Task: estimate the DFT (r2SCAN) result for HfSrS3 (#11).
Answer: energy above hull 68 meV/atom, cohesive energy 5.43 eV/atom, density 4.91 g/cm³ and formation energy with spin-orbit coupling -2.028 eV/atom

Task: estimate the DFT (r2SCAN) result for Pt3Sr7 (#62).
Answer: electrons per atom (filled shells, Pt 5d) 9.6 and band centre from the Fermi level (filled shells, Pt 5d) -2.87 eV

Q: What does DFT (r2SCAN) give for PbAtF (#129)?
A: The r2SCAN gap without the coupling is 1.87 eV.

Task: estimate the DFT (r2SCAN) result for GaMg3Sr4 (#123).
Answer: electrons per atom (filled shells, Ga 4s) 1.7, band centre from the Fermi level (filled shells, Ga 4s) -5.62 eV, electrons per atom (filled shells, Ga 4p) 2.9 and band centre from the Fermi level (filled shells, Ga 4p) -1.03 eV

Task: estimate the HSE06 + spin-orbit coupling result for conduction electrons in BiLa3Te3 (#148).
Answer: highest power factor over relaxation time (300 K) 4.8 ×10¹⁰ W/(m K² s), highest power factor over relaxation time (600 K) 13 ×10¹⁰ W/(m K² s) and highest power factor over relaxation time (900 K) 22 ×10¹⁰ W/(m K² s)

Task: estimate the r²SCAN+U result for Li5CrBr8 (Cmmm).
Answer: formation energy -1.53 eV/atom

Q: What does DFT (r2SCAN) give for Ga2GeSe (#122)?
A: The density is 5.09 g/cm³, the energy above competing phases is -6 meV/atom and the cohesive energy is 3.37 eV/atom.

Q: What does DFT (r2SCAN) give for Cu3GaSe4 (Pmn21)?
A: The formation energy is -0.39 eV/atom.

Task: estimate the DFT (r2SCAN) result for Ir4PtNb (#216).
Answer: volume 15.7 Å³/atom

Task: estimate the DFT (r2SCAN) result for C12H8N2Te4 (P-1) (at 2 GPa).
Answer: density of states within about 0.4 eV of the Fermi level 0.081 states/eV per atom

Task: estimate the DFT (r2SCAN) result for PdCo3Sc2 (#194).
Answer: magnetisation 0.44 T and spin polarisation at Fermi level -28 %

Task: estimate the DFT (r2SCAN) result for La4Pd12Cu (Im-3m).
Answer: plasma frequency 3.71 eV, rms Fermi velocity 7.17 ×10⁵ m/s and resistivity times mean free path 26.2 ×10⁻¹⁶ Ω m²

Q: What does DFT (r2SCAN) give for GaSc2Si (#11)?
A: The density is 4.10 g/cm³, the energy above competing phases is -12 meV/atom, the cohesive energy is 4.68 eV/atom and the states at Fermi level is 0.61 per eV per atom.

Q: What does hybrid DFT (HSE06) give for the N 1s level in pyrite-type GeN2?
A: The binding energy from the valence band top is 397.24 eV.

Task: estimate the r²SCAN+U result for MgMn2B2O6 (#148) (at T = 300 K).
Answer: median free path (heat carriers) 21 nm, median speed (heat carriers) 4.3 km/s and median lifetime (heat carriers) 4.6 ps

Task: estimate the r²SCAN+rVV10 result for the (-112) facet of Ge8Se7S (#2) (Se3S termination above 4 Se).
Answer: filled surface states above valence top 0.12 eV and tensile surface stress averaged over directions 0.2 N/m

Q: What does r²SCAN+U give for ScCoCa3O6 (#167)?
A: The bulk modulus is 142 GPa.

Q: What does PBE0 give for the Mg_Zr–Y_Zr complex in monoclinic ZrO2 (remark: the host may rearrange around Mg_Zr–Y_Zr(+2); the host may rearrange around Mg_Zr–Y_Zr(+1))?
A: The transition level above valence band (+2/+1) is 0.60 eV.

Task: estimate the DFT (r2SCAN) result for TmAgMo2O8 (P2/c).
Answer: volume 12.4 Å³/atom

Q: What does PET-OMat-S (machine-learned potential) give for CdZn2Be2SSe4 (#44)?
A: The volume is 21.4 Å³/atom.

Task: estimate the HSEsol result for AlIn2AsP3H3 (#36).
Answer: formation energy -0.24 eV/atom

Q: What does r²SCAN+rVV10 give for Fm-3m KCl(100) on F-43m TmNiSb(100)?
A: The work of separation is 0.714 J/m², the shortest distance across is 2.67 Å and the interface dipole is -2.51 eV.

Q: What does r²SCAN+rVV10 give for Tl3Y2AcSe6 (C2/m)?
A: The nearest neighbours (Y–Se) is 2.88 Å, the nearest neighbours (Ac–Se) is 3.06 Å and the nearest neighbours (Tl–Se) is 3.22 Å.

Task: estimate the DFT (r2SCAN) result for FeMnSb (#186).
Answer: magnetic moment 0.00 μB/atom